Computed values

| Formula | Symmetry | System | Method | Work function [eV] |
|---|---|---|---|---|
| SnZnAg2Te2S2 | Fmm2, No. 42 | (001) slab, outermost layer 2 Te, subsurface Sn | r²SCAN+rVV10 | 4.75 |
| PtFe4 | I4/m, No. 87 | (110) slab, outermost layer Pt, subsurface Fe | r²SCAN | 4.68 |
| Zr4GeC2S | P-6m2, No. 187 | (11-20) slab, 6.7 Å film | WC | 2.62 |
| TiGe2 | P6_222, No. 180 | (0001) slab, outermost layer TiGe2, subsurface TiGe2 | r²SCAN | 4.09 |
| In6PtSr2 | P-3m1, No. 164 | (10-10) slab, 17.1 Å film | GGA-PBEsol | 3.15 |
| CuNi3Ca2Si2 | P3m1, No. 156 | (10-10) slab, outermost layer half a layer of CaNi2, subsurface CaNiCu | r²SCAN | 3.47 |
| CoTi | - | slab cut parallel to the (001) plane, about 8 Å thick, with Ir for the outermost Co | vdW-DF-cx | 4.27 |
| Rh5Sr8 | Pm-3m, No. 221 | (111) slab, outermost layer 4 Sr, subsurface 4 Rh | r²SCAN | 2.33 |